Simulation summary

Compound	Symmetry	Case	Method	Remark	Result	measured
tetragonal ScVFe₂	P4/mmm	-	r2SCAN + spin-orbit coupling	-	μ_orb of V (spins ∥ c) -0.023 μB; orbital magnetic moment of vanadium with spins along the a axis -0.027 μB	-
HfIr₃(100) on a Lu₂Si₂O₇(110) substrate	-	-	r2SCAN+rVV10	this method failed a lab check: work of separation	W_sep 1.64 J/m^2	-
orthorhombic LiSr₃As₂H	Pnma	-	r²SCAN	-	effective mass of electrons along the crystallographic a axis 0.64 m0; m_e*[010] 0.95 m0; effective electron mass in the c direction 2.4 m0	-
rhombohedral WRu₄Ga₃	R-3m	-	rev-vdW-DF2	-	calculated bandgap 0.0 eV	-
monoclinic Na₂Mg₃H₈	C2/m	-	r²SCAN	-	effective mass of holes at 4° to the a-axis 1.2 m0; hole effective mass along b 1.4 m0; m_h* (4° from c*) 4.1 m0	-
trigonal Cu₂AlCrO₄	P-3m1	-	r2SCAN+U shifted to the HSE06 gap	-	n_o(589 nm) 2.47; refractive index along the c axis at 589 nm 2.19	-
rhombohedral ScInF₆	R-3	-	r²SCAN	-	energy above the hull (EAH) 1 meV per atom; E_coh 4.99 eV per atom; ρ_calc 3.72 g cm⁻³	-
monoclinic Al₅As₃S₃	Pc	-	r2SCAN+rVV10	-	bulk modulus B 55 GPa	-
monoclinic PbNiSi₂O₆	C2/c	-	r2SCAN+U	-	EFG V_zz (Pb) 18.9 ×10²¹ V/m²; Pb quadrupolar asymmetry parameter η_Q 0.29; EFG V_zz (Ni) -2.44 ×10²¹ V/m²; Ni quadrupolar asymmetry parameter η_Q 0.18; magnitude of e²qQ/h at the Ni site 9.57 MHz; frequency of the uppermost Ni NQR line 4.81 MHz	-
SrInI3	Cmcm	-	r2SCAN+rVV10	-	atomic volume 42 Å3/atom	-
tetragonal ordered Ba₀.₅Ca₀.₅NiSi	P4mm	-	GGA-PBEsol	-	lowest zone-center optical phonon frequency (negative if imaginary) 86.10 1/cm; phonon-induced electrical resistivity parallel to the basal plane at 300 K 27.10 μΩ cm; phonon-limited resistivity along the c axis at 300 K 61.63 μΩ cm; λ 0.418; mean free path of electrons at 300 K 4.837 nm	-
monoclinic Cu₂HgSnTe₃Se	Cm	-	HSE	-	calculated bandgap 0.3 eV	-
löllingite (FeAs₂)	-	-	r²SCAN	-	energy above the hull (EAH) 0.0 meV per atom; E_coh 3.60 eV per atom; ρ_calc 7.59 g cm⁻³	density 7.477 g/cm³ (orthorhombic, 300 K)
(110)-oriented monoclinic BaLaBS₄ surface	P2₁/m	B-terminated, with a half layer of S and S beneath	r²SCAN	-	specific surface energy 0.3 J/m^2	-
eta-Ti₄Zn₂N	-	-	r²SCAN	-	bulk modulus B 156 GPa	-
CsMnTe2	C2/m	-	r2SCAN+rVV10	-	maximum spin moment within an atomic sphere 3.93 μB	-
(011)-oriented monoclinic wolframite-type CuWO₄ surface	-	O-terminated, with Cu beneath	r²SCAN	-	local magnetic moment of the topmost Cu atoms 0.63 μB	-
cubic Fr₂AgInF₆	Fm-3m	-	r²SCAN	-	enthalpy of formation -2.6 eV per atom	-
Pt	-	+3% uniaxial strain along [001], other dimensions held	r²SCAN	-	phonon-induced electrical resistivity parallel to the basal plane at 300 K 12.62 μΩ cm; phonon-limited resistivity along the c axis at 300 K 12.39 μΩ cm; λ 0.798; mean free path of electrons at 300 K 4.260 nm	unstrained Pt (Fm-3m): electron–phonon coupling constant 0.6 (empirical, from tunnelling, Tc and specific heat); unstrained Pt (cubic, Fm-3m): resistivity 10.5 μΩ cm (293 K)
monoclinic HfZr₂TaN₄	P2/m	-	r²SCAN	-	shortest Ta–N bond length 2.22 Å; shortest Hf–N bond length 2.23 Å; shortest Zr–N bond length 2.29 Å	-
hexagonal Zr₆ZnSn₂	P-62m	-	r²SCAN	-	elastic shear modulus 59.1 GPa; elastic modulus (E) 150 GPa; Poisson's ratio 0.27; ρ_calc 7.07 g cm⁻³; bulk modulus 110 GPa; universal anisotropy index (5G_V/G_R + K_V/K_R − 6) 0.36	-
triclinic Sr₆YMn(BO₃)₆	P-1	at 600 K	r2SCAN+U	-	lattice contribution to the thermal conductivity 1.2 W/m·K; lattice thermal conductivity κ_pure of isotopically pure material 1.3 W/m·K; lattice thermal conductivity at a crystallite size of 100 nm 1.2 W/m·K; phononic thermal diffusivity 0.43 mm²/s; isochoric heat capacity per unit volume 2.91 MJ/(m³ K); heat-capacity-weighted anharmonic phonon linewidth as a percentage of frequency 5.9	-
rhombohedral CdPdF₆	R-3	-	r²SCAN	-	effective mass of electrons 3.70 m0	-
δ-Pd₂Al₃	P-3m1	-	r²SCAN	-	atomic volume 16 Å3/atom	-
rhombohedral BaPdCuAl	R3m	-	r²SCAN	-	shortest Pd–Al bond length 2.55 Å; shortest Cu–Al bond length 2.56 Å; shortest Ba–Cu bond length 3.20 Å	-
tetragonal BaTiO₃(100) on a cubic GeTe(110) substrate	-	-	r2SCAN+rVV10	-	W_sep 0.63 J/m^2; shortest film–substrate distance 1.88 Å; interface dipole -0.51 eV	-
monoclinic InAl₅Te₃Se₃	Cm	-	r2SCAN+D3(BJ)	doubtful	effective mass of electrons 0.75 m0	-
(0001)-oriented rhombohedral Be₁₂BC₇ surface	R-3	-	r²SCAN	perhaps lowered by a distortion	specific surface energy 1.0 J/m^2	-
cubic KBaIrH₆	F-43m	-	HSE	-	calculated direct gap E_g^dir 4.48 eV; bandgap calculated with spin–orbit coupling (SOC) 3.99 eV; calculated min. direct gap (incl. SOC) 4.13 eV	-
monoclinic AgAu₅Sn₆	C2/m	-	r²SCAN	-	silver 4d occupation number per atom 9.8; normalized first moment of the occupied Ag 4d projected density of states about E_F -4.90 eV; gold 5d occupation number per atom 9.6; normalized first moment of the occupied Au 5d projected density of states about E_F -4.91 eV; tin 5s occupation number per atom 1.7; normalized first moment of the occupied Sn 5s projected density of states about E_F -7.01 eV	-
tetragonal Fe₁₃Rh₃	P4/mmm	-	PBEsol+DMFT at 600 K with a fixed double counting	-	magnetic-ion contribution to the states at the poorer edge of the DMFT gap (0 if there is no gap or a wide band sets it) 0.00 %	-
melt-quenched amorphous tin germanium gallium oxide (Sn₀.₇₁Ge₀.₁₅Ga₀.₁₄O₁.₉₃)	-	-	r2SCAN+rVV10	a learned potential made the glass	density d 6.05 g cm⁻³	-